Computed values

- Mg4Ta2O9 in P-3c1, ordered P-3c1 structure with 17% unlike-atom pairs: MACE-MPA-0 (machine-learned potential) energy per atom referenced to the P-3c1-ordered phase with 50% unlike pairs 181.8 meV atom⁻¹